DFT results

Crystal	Space group	Functional	Remark	Cell volume [Å³]	Number of atoms in the cell	Volume per atom [Å³]
MnZn2	P4/mmm, tetragonal	r2SCAN	not the ground state; doubtful	52.11	3	17.37